r2SCAN and r2SCAN+rVV10 gives ZnGaAlTe4 [I-4, #82] (remark: signs depend on the cell's orientation) an electronic contribution to the Pockels coefficient r63 of -3.99 pm/V, an electronic contribution to the Pockels coefficient r41 of -3.93 pm/V, an electronic contribution to the Pockels coefficient r51 of 0.49 pm/V and an electronic contribution to the Pockels coefficient r13 of 0.50 pm/V. r2SCAN gives Rh2AgZn9 [P4/mmm, #123] a hyperbolic bandwidth of 0.00 eV and a mean imaginary dielectric constant ε₂ due to interband transitions at wavelengths of 800 to 2500 nm of 46. r2SCAN+U predicts that Sr2CrF8 [C2/m] has a D_calc of 3.85 g/cm^3. HSE06 gives SnMoO4 [Cmmm, #65] a calculated band gap Eg of 1.05 eV. r2SCAN+SOC predicts that p-type carriers in Ba5OSe4 [I4, #79] has a thermoelectric power (TEP) at 600 K with doping of 1e+18 per cubic centimetre of 680 μV/K, a thermoelectric power (TEP) at 600 K with doping of 1e+19 per cubic centimetre of 482 μV/K, a thermoelectric power (TEP) at 600 K with doping of 1e+20 per cubic centimetre of 292 μV/K and a thermoelectric power (TEP) at 600 K with doping of 1e+21 per cubic centimetre of 129 μV/K. r2SCAN+rVV10, against HSE06's band edges predicts that hydrogen at an interstitial site in ordered Cd0.5Zn0.5SiAs2 [I-4, #82] has a donor level below the CBM of 0.89 eV, an acceptor charge transition level referenced to the VBM of 0.87 eV, a distance of the deepest charge transition level from the closer band edge of 0.87 eV and a defect formation energy of interstitial hydrogen in the +1 charge state for EF at the top of the valence band of 0.98 eV. r2SCAN predicts that CuAu2 [I4/mmm, #139] has a C11 of 197 GPa, a C12 of 133 GPa, a C13 of 143 GPa, a C33 of 159 GPa, a C44 of 38.8 GPa and a C66 of 26.3 GPa. r2SCAN predicts that NiBe2 [I4/mmm] has an rms Fermi velocity of 7.17 10⁵ m/s. r2SCAN+rVV10 with HSE06 band edges predicts that ZrSiS(001) on top of rhombohedral GeTe(11-20) (remark: this method failed a lab check: a barrier's change between two metals on one substrate) has an n-type Schottky barrier of 0.659 eV. HSE06 gives S 2p3/2 core-level photoemission in orthorhombic silicon disulfide a BE relative to the VBM of 160.78 eV. r2SCAN+rVV10 gives ZnIBr2 [P1, #1] a calculated direct band gap of 2.16 eV and a bandgap calculated with spin–orbit coupling (SOC) of 1.95 eV. r2SCAN predicts that SrSnO3 [C2221] has an effective mass of electrons of 0.34 m₀. r2SCAN predicts that CaMgAuZn [F-43m, #216] has a shortest Ca–Au distance of 2.99 Å, a shortest Ca–Zn distance of 2.99 Å and a shortest Mg–Au distance of 2.99 Å. r2SCAN gives SrNbF6 [Fm-3m, #225] (uniaxially strained by -3.6% along [110]) (remark: doubtful: two programs disagree under PBEsol) a real refractive index (193 nm) of 1.728. r2SCAN+SOC predicts that p-type carriers in Cu3ScS3 [R-3, #148] (remark: The undoped crystal's own electrons and holes change the coefficient by 10 μV/K or more up to 10¹⁸ per cm³ at 900 K, and the second set's often at heavier doping and lower temperature too. Those values hang on the gap, and on giving electrons and holes the same relaxation time. r2SCAN usually makes a gap too narrow. HSE06 gives these bands a gap of 1.95 eV) has a thermoelectric power (TEP) at 900 K with doping of 1e+18 per cubic centimetre of 676 μV/K, a thermoelectric power (TEP) at 900 K with doping of 1e+19 per cubic centimetre of 533 μV/K, a thermoelectric power (TEP) at 900 K with doping of 1e+20 per cubic centimetre of 338 μV/K and a thermoelectric power (TEP) at 900 K with doping of 1e+21 per cubic centimetre of 158 μV/K. r2SCAN predicts that SrCa2Cu9 [R-3m] (-1% biaxial strain in the (0001) plane) has a lattice parameter a of 5.191 Å, a c of 25.04 Å, a D_calc of 6.306 g/cm^3, an average nearest-neighbor distance ⟨dNN⟩ of 2.641 Å, a minimum first-shell distance around Ca of 3.014 Å and a maximum distance from Ca to its first-shell neighbors of 3.571 Å.